Calculated properties

Calculations on tetragonal MnZnTe2 (P-4m2, No. 115) with LDA+U yield a cell volume V of 107.7 Å³, a number of formula units Z of 1 and a volume per atom of 26.93 Å³.
With GFN1-xTB (tight binding), we obtain for InAl3P3As (Pmm2) a volume of the conventional unit cell (8 atoms) of 180.7 Å³.
Calculations on orthorhombic MnFeSiO4 (Imma, No. 74) with r²SCAN+U yield a volume of the unit cell of 287.0 Å³ and a number of formula units Z of 4.
Calculations on Heusler Ni2ZrGa with r²SCAN yield a volume of the conventional unit cell of 222.9 Å³, a number of formula units Z of 4 and a volume per atom of 13.93 Å³.
Calculations on monoclinic Cs3Au3Ga (C2/m, No. 12) with r²SCAN yield a volume of the conventional unit cell of 1027 Å³ and a number of formula units Z of 4.
Calculations on tetragonal AgAlZrTe4 (I-4, No. 82) with PBEsol yield a volume of the conventional unit cell (Z = 2) of 454.4 Å³ and a volume per atom of 32.46 Å³.
Calculations on orthorhombic CaNiIr (Imma, No. 74) with r²SCAN yield a unit-cell volume (Z = 4) of 196.1 Å³.
With r²SCAN+rVV10, we obtain for orthorhombic GaSbO4 (gallium antimonate) (Pnc2, No. 30) a unit cell volume of 126.1 Å³, a number of formula units Z of 2 and a volume per atom of 10.51 Å³.